Simulation summary

We ran mTASK on ErOF (erbium oxyfluoride) (space group R-3m) and found that its maximum site-projected spin moment is 2.845 μB. We ran r2SCAN on F(O) (next to 1 Ga and 1 Nb) in NbGaBa2O6 (space group P4/mmm) (1-in-24 replacement) and found that its lattice constant a is 4.031 Å, its c-axis length is 8.202 Å, its average of the 2 shortest interatomic distances from the doping site is 2.227 Å and its relative change in volume per atom is 0.353 %. We ran r2SCAN on suolunite (Ca2Si2O5(OH)2·H2O) (space group Fdd2) and found that its Fröhlich polaron constant α of conduction electrons is 2.49, its binding energy of the electron polaron is 176 meV, its electron polaron effective mass is 0.78 m_e, its Fröhlich electron-phonon coupling parameter for holes is 8.00 and its mean energy of the longitudinal polar phonons is 68 meV. When SnNb3H2 (space group Ama2) is calculated with r2SCAN, the L* is 81, the CIE 1976 a* coordinate is -1, the CIE b* is 1 and the C* is 1. We ran r2SCAN on Ca2NBr (calcium nitride bromide) (space group R-3m) and found that its volumetric mass density is 3.56 g/cm3, its decomposition energy (negative if stable) is -126 meV per atom and its E_coh is 4.22 eV atom⁻¹. We ran r2SCAN on the (001) facet of Mo3WV4 (space group Pmmm) (terminated by VMo over VMo and VW and, on the other side, terminated by VMo over VW) and found that its γ_avg is 2.88 J m-2 and its mean tensile surface stress τ (in-plane average) is 4.0 N/m. When ZrAl2N3 (space group P6_3mc) is calculated with r2SCAN, the volumetric mass density is 4.59 g/cm3, the decomposition energy (negative if stable) is 301 meV per atom, the E_coh is 5.98 eV atom⁻¹ and the electronic density of states at the Fermi level N(EF) is 0.25 per eV per atom. When SrFe2S4O12 (space group P2/m) is calculated with r2SCAN+U, the bulk modulus B0 is 56 GPa. We ran PBEsol on CuFe4Ta5 (space group P4/mmm) and found that its calculated electronic band gap is 0.0 eV. When NbTaSe3 (space group Ama2) is calculated with HSE06, the calculated energy gap including spin-orbit interaction is 0.00 eV. When CrB (space group P63/mmc) is calculated with HSE06 (remark: doubtful: it includes the strain energy of another functional's geometry), the formation energy is 0.7 eV atom⁻¹. As measured, CrB (Cmcm) has a formation enthalpy of -75.3 kJ/mol (298.15 K). When Zn2Cd4Se5Te (space group P3m1) (at a pressure of 1.5 GPa) is calculated with N12 (remark: doubtful: the gap is so narrow that the bands may be crossed or inverted), the calculated electronic band gap is 0.0 eV. We ran B3LYP on K3B6O10Cl (KBOC) (space group R3m) (using the r²SCAN-relaxed structure) and found that its calculated direct band gap is 7.22 eV. We ran HSE06 on the Ti(Si)–Si(N) pair in beta-silicon nitride and found that its trap level Et − Ev (0/2-) is 4.02 eV and its trap depth Ec − Et (0/2-) is 1.75 eV. We ran HSE06 on Ti4Y2O11 (space group C2/c) and found that its calculated electronic band gap is 4.9 eV. When Co2ZrHfSb2 (space group Pm) is calculated with r2SCAN, the number of 5s electrons per antimony atom in filled states is 1.5, the Sb 5s-band center vs. VBM (occupied states) is -9.90 eV, the number of 5p electrons per antimony atom in filled states is 3.6 and the Sb 5p-band center vs. VBM (occupied states) is -3.38 eV. We ran r2SCAN on NiVP2 (space group Pnma) and found that its imaginary dielectric function ε2 (interband only) at 0.5 eV is 47, its imaginary dielectric function ε2 (interband only) at 0.75 eV is 33, its imaginary dielectric function ε2 (interband only) at 1 eV is 31, its imaginary dielectric function ε2 (interband only) at 1.25 eV is 27, its imaginary dielectric function ε2 (interband only) at 1.5 eV is 21 and its imaginary dielectric function ε2 (interband only) at 2 eV is 18. When a configurationally random alloy of AgIn(Se0.75S0.25)2 (space group I-42d) is calculated with HSE06, the calculated electronic band gap is 1.1 eV. When Zn2Pd2Ba (space group Fddd) is calculated with r2SCAN, the ρ × λ (worst axis) is 35.4 ×10⁻¹⁶ Ω m². We ran r2SCAN+U on the (100) surface of Rb3CrF7 (space group P4/mbm) (ending in Rb over F) and found that its local magnetic moment of the topmost Cr atoms is 1.61 μB. When cubic antiperovskite SnCa3O (biaxially strained by +0.75% in the (111) plane) is calculated with rSCAN, the elastic strain energy is 1.212 meV per atom and the mean biaxial stress (tension positive) is 1.079 GPa. When Na2BO3H (space group Pnma) is calculated with HSE06, the calculated electronic band gap is 5.7 eV. When TlCsGeTe3 (space group P-1) is calculated with r2SCAN+rVV10, the average Bader charge of Cs is 0.77 e, the average Bader charge of Tl is 0.44 e, the average Bader charge of Ge is 0.44 e and the average Bader charge of Te is -0.55 e. When PtSr2O4 (space group I4_1/acd) is calculated with r2SCAN, the formation energy is -2.1 eV atom⁻¹. We ran r2SCAN+SOC on holes in BaBi2F12 (space group P-1) (remark: The holes are so heavy that they may hop rather than move in bands, which the calculation assumes) and found that its thermopower at 900 K for a doping level of 1e+18 cm⁻³ is 940 μV/K, its thermopower at 900 K for a doping level of 1e+19 cm⁻³ is 742 μV/K, its thermopower at 900 K for a doping level of 1e+20 cm⁻³ is 544 μV/K and its thermopower at 900 K for a doping level of 1e+21 cm⁻³ is 345 μV/K. We ran r2SCAN+rVV10 on Zr2TaTe6 (space group C2/m) and found that its Fermi-level density of states is 0.40 per eV per atom. When Ga2VO4 (space group Imma) (at 300 K) is calculated with r2SCAN+U, the cubic-to-harmonic force ratio in percent at classical thermal displacements is 16, the 4ph percentage of the scattering rate of heat-carrying modes is 3 and the 100 × κC/(κP + κC) is 2. When InTlSeCl6 (space group I-4) (-0.8% axial strain in the [001] direction) is calculated with PBEsol, the calculated electronic band gap is 2.0 eV. When BaAg2SiTe3Se (space group P1) is calculated with r2SCAN+rVV10, the main component Vzz of the EFG tensor at Se is 24.4 ×10²¹ V/m² and the electric field gradient asymmetry η at the selenium nucleus is 0.69. We ran r2SCAN+U on RhFeZnO4 (space group Imma) (300 K) and found that its κL is 25 W/(m·K), its phonon thermal conductivity of the isotopically pure crystal is 25 W/(m·K), its κ_lat (grain size 100 nm) is 11 W/(m·K), its lattice thermal diffusivity is 8.5 mm²/s, its volumetric specific heat at constant volume is 2.90 MJ/(m³ K) and its heat-capacity-weighted mean anharmonic linewidth relative to frequency (%) is 1.0. We ran PBEsol on Ga3CuPd2Mg3 (space group P-62m) (remark: without LO-TO splitting) and found that its highest Γ-point phonon frequency is 270 cm-1. When Zn4Rh2Ca (space group P4_2/mnm) is calculated with r2SCAN, the main component Vzz of the EFG tensor at Ca is 1.78 ×10²¹ V/m², the electric field gradient asymmetry η at the calcium nucleus is 0.45, the magnitude of the Ca quadrupole coupling constant is 1.75 MHz, the highest Ca NQR frequency is 0.368 MHz, the main component Vzz of the EFG tensor at Rh is -5.64 ×10²¹ V/m² and the electric field gradient asymmetry η at the rhodium nucleus is 0.48.